Compound & Space group & Method & Result \\
\hline
AlCl8Li5 & Cmmm & r2SCAN+rVV10 & unit-cell volume 516.3 Å³; number of atoms in the cell 28 \\
V$_{2}$Hf$_{2}$S$_{7}$Se & P3m1, trigonal & PBE+D3(BJ) & unit-cell volume 232.1 Å³; number of formula units Z 1 \\
MgAl2SiAs4 & Pc & r2SCANh & unit-cell volume 369.0 Å³; number of formula units Z 2; volume per atom 23.06 Å³ \\
CdAlSbS & R3m, rhombohedral & r²SCAN & unit-cell volume (hexagonal axes) 328.6 Å³; number of formula units Z 3 \\
HfV$_{2}$B$_{6}$ & R-3m, rhombohedral & GGA-PBEsol & unit-cell volume (hexagonal axes, Z = 3) 228.0 Å³ \\
Cu$_3$KSe$_5$Tm$_2$ & No. 63 & r²SCAN & unit-cell volume 972.4 Å³; number of formula units Z 4 \\
Zr$_{3}$Ti$_{3}$Zn$_{2}$Si & P-62m, hexagonal & r²SCAN & unit-cell volume 163.3 Å³; number of atoms in the cell 9 \\
PbZn$_{3}$Se$_{2}$Te$_{2}$ & Pm, monoclinic & BEEF-vdW & unit-cell volume 241.9 Å³; number of formula units Z 1; volume per atom 30.24 Å³ \\